1. Mo-Ni-Ga compound Mo$_{6}$NiGa [Pm-3, No. 200]: BEEF-vdW cell volume 120.4 Å³, number of formula units Z 1
2. SiW$_{2}$AlC$_{2}$ [P6$_{3}$/mmc, No. 194]: TM cell volume 135.7 Å³, number of formula units Z 2
3. CeIn3 [Pm-3m]: HSE06+D3 cell volume 98.88 Å³, number of formula units Z 1
4. Mg-Nb-Au compound Mg$_{3}$NbAu$_{4}$ [P4/mmm, No. 123]: HSE cell volume 139.9 Å³, number of formula units Z 1